DFT results

Task: estimate the r2SCAN meta-GGA result for Au5In2Sb2 (P-1).
Answer: field gradient Vzz (In) -3.37 ×10²¹ V/m², field gradient's asymmetry (In) 0.76, quadrupole coupling size (In) 62.9 MHz and highest NQR line (In) 9.97 MHz